r²SCAN predicts that orthorhombic InVO4 has a lowest optical phonon frequency at Γ (imaginary shown as negative) of 107.6 1/cm, an orientation-averaged linear thermal expansion coefficient αL(300 K) of 5.656 ×10⁻⁶ K⁻¹, a mean Gruneisen parameter ⟨γ⟩ (300 K) of 0.613, a heat capacity Cp at 300 K of 110.10 J/(mol K) and an absolute entropy at 298.15 K of 114.06 J/(mol K).
r²SCAN predicts that trigonal Zr2Ir12Si7 [P-3, #147] has an energy above the ground-state hull of 0.0 meV/atom, a cohesion energy of 7.01 eV/atom, a N(EF) of 0.14 per eV per atom, an unrenormalised electronic heat capacity coefficient of 6.9 mJ/(mol K²), a crystal density of 14.49 g/cm³ and a ΔHf (incl. SOC) of -0.816 eV/atom.
r²SCAN gives Ta2VB4 [Immm] an energy above the ground-state hull of 50 meV/atom, a cohesion energy of 7.27 eV/atom, a N(EF) of 0.34 per eV per atom, an unrenormalised electronic heat capacity coefficient of 5.67 mJ/(mol K²), a crystal density of 11.03 g/cm³ and a ΔHf (incl. SOC) of -0.796 eV/atom.
r²SCAN gives tetragonal NpPS4 [I4_1/acd, #142] a vibrational contribution to the entropy at 50 K of 22.8 J/(mol K), a vibrational contribution to the entropy at 100 K of 62.4 J/(mol K), a vibrational contribution to the entropy at 200 K of 129.0 J/(mol K), a vibrational contribution to the entropy at 298 K of 177.6 J/(mol K), a vibrational contribution to the entropy at 600 K of 273.6 J/(mol K) and a vibrational contribution to the entropy at 1000 K of 348.0 J/(mol K).
r²SCAN gives Y3ScNi8 [R3m] an energy above the ground-state hull of 9 meV/atom, a cohesion energy of 4.86 eV/atom, a N(EF) of 0.45 per eV per atom, an unrenormalised electronic heat capacity coefficient of 12.7 mJ/(mol K²) and a crystal density of 7.38 g/cm³.
PBEsol+DMFT predicts that orthorhombic HfNi2Si2 [Fmmm, #69] has an electronic specific heat coefficient of 5.675 mJ/(mol K²).
r²SCAN gives Ba2LaF8 [I4/mmm] an energy above the ground-state hull of 54 meV/atom, a cohesion energy of 5.25 eV/atom, a N(EF) of 0.50 per eV per atom, an unrenormalised electronic heat capacity coefficient of 12.9 mJ/(mol K²) and a crystal density of 5.52 g/cm³.
r²SCAN gives CaCo2Ga3 [P6/mmm] an energy above the ground-state hull of 107 meV/atom, a cohesion energy of 3.60 eV/atom, a N(EF) of 0.60 per eV per atom, an unrenormalised electronic heat capacity coefficient of 8.46 mJ/(mol K²) and a crystal density of 6.37 g/cm³.
r²SCAN predicts that Co78B22 glass (remark: a learned potential made the glass) has a vibrational entropy at 300 K of 2.99 k_B per atom and an E_ZPE of 49.5 meV/atom.
r²SCAN predicts that IrV2Te6 [C2/m] has an energy above the ground-state hull of 98 meV/atom, a cohesion energy of 3.72 eV/atom, a N(EF) of 0.22 per eV per atom, an unrenormalised electronic heat capacity coefficient of 4.59 mJ/(mol K²), a crystal density of 7.85 g/cm³ and a ΔHf (incl. SOC) of -0.371 eV/atom.
PBEsol, quasi-harmonic to first order, at constant pressure, with the electrons' part, if any gives BaMn2O(PO4)2 [C2] a Cp at 300 K (PBEsol) of 242 J/(mol K).
a learned potential, harmonic, at constant volume, without any electrons' part, on a structure that the potential relaxed and DFT didn't gives Ga2SbP [I-42d] a MLIP harmonic CV(298 K) of 90.8 J/(mol K).